PtPd4W [P2/m] | DFT-r2SCAN | elastic stiffness C46 -28.8 GPa
Al2GaCu3Se6 [C2] | DFT-r2SCAN | elastic stiffness C11 120 GPa | elastic stiffness C12 58.9 GPa | elastic stiffness C13 34.0 GPa | elastic stiffness C22 98.7 GPa | elastic stiffness C23 58.9 GPa | elastic stiffness C33 120 GPa